DFT results

* PbPdF5 [C2/c]: HSE06 calculated least direct gap 3.09 eV
* ScSb₂InO₆ [R3]: r²SCAN (remark: doubtful) elastic Debye temperature 322.9 K
* TlAg2InSe4 [I-4]: r2SCAN+rVV10 sunlight absorbed by an opaque piece 70 %, daylight through a 10 nm film 63 %, width of hyperbolic range 0.00 eV, mean interband ε2 from 800 to 2500 nm 4.5
* K2PbO3 [Cmc21]: r²SCAN vibrational free energy (50 K) 43 meV/atom, vibrational free energy (100 K) 39 meV/atom, vibrational free energy (200 K) 22 meV/atom, vibrational free energy (298 K) -5 meV/atom, vibrational free energy (600 K) -126 meV/atom, vibrational free energy (1000 K) -346 meV/atom